First-principles data

Cu₂Se in No. 224 | r²SCAN | conventional cell volume (Z = 2) 138.7 Å³ | volume per atom 23.12 Å³
ordered Mg₀.₂Cd₀.₈Se in No. 119 | LDA | unit cell volume 544.3 Å³ | number of atoms in the cell 20
LuNbC₂ in No. 166 | PBE | unit cell volume (hexagonal axes) 150.5 Å³ | number of formula units Z 3
SrCaNI in No. 166 | HSE06 | unit-cell volume (hexagonal axes) 596.3 Å³ | number of formula units Z 6 | volume per atom 24.85 Å³